First-principles data

DFT-r2SCAN run on ScHfCoRh (space group F-43m) (remark: metallic, and in good metals electrons carry most of the heat) finished: bulk over shear modulus = 2.02, longitudinal sound speed = 5.04 km/s, transverse sound speed = 2.75 km/s, mean sound speed = 3.07 km/s, Debye temperature = 359 K, minimum lattice thermal conductivity = 0.91 W/(m K)